When tetragonal LaNiAl<sub>3</sub> (No. 107) is calculated with DFT (r2SCAN), the unit-cell volume is 192.6 Å³ and the number of atoms in the cell is 10.
We ran MACE-MPA-0 (machine-learned potential) on Ba2TlInBr5Cl (P1) and found that its unit-cell volume (Z = 1) is 440.5 Å³.
We ran DFT-PBE on hcp Rh and found that its unit-cell volume is 28.44 Å³ and its number of atoms in the cell is 2.
When α-Dy<sub>2</sub>S<sub>3</sub> is calculated with PBE0, the unit-cell volume is 427.2 Å³ and the number of formula units Z is 4.